First-principles data

PET-OMat, anharmonic (SCPH), on a structure that the potential relaxed and DFT didn't gives AgBiGe3Te5 [#160] (temperature: 600) a vibrational free energy F_vib at T = 600 K (SCPH, ML potential) of -265.1 meV atom⁻¹ and a vibrational entropy at 600 K from SCPH with a machine-learning potential of 676 J/(mol K).
PET-OMAD, anharmonic (SCPH), on a structure that the potential relaxed and DFT didn't gives AgPb3BiTe5 [#160] (temperature: 600) a vibrational free energy F_vib at T = 600 K (SCPH, ML potential) of -286.2 meV atom⁻¹, a vibrational entropy at 600 K from SCPH with a machine-learning potential of 708 J/(mol K) and a lowest temperature of dynamical stability from SCPH with an MLIP of 0.0 K.
PET-MAD, anharmonic (SCPH), on a structure that the potential relaxed and DFT didn't gives KHgSb [#129] (temperature: 600) a vibrational free energy F_vib at T = 600 K (SCPH, ML potential) of -278.5 meV atom⁻¹, a vibrational entropy at 600 K from SCPH with a machine-learning potential of 208.8 J/(mol K), a lowest temperature of dynamical stability from SCPH with an MLIP of 0.0 K and an anharmonicity measure σ^A at 600 K without zero-point motion (SCPH, machine-learned potential) of 0.59.
PET-OMat, anharmonic (SCPH), on a structure that the potential relaxed and DFT didn't gives AgBiSn3Te5 [#160] (temperature: 600) a vibrational free energy F_vib at T = 600 K (SCPH, ML potential) of -285.2 meV atom⁻¹ and a vibrational entropy at 600 K from SCPH with a machine-learning potential of 707 J/(mol K).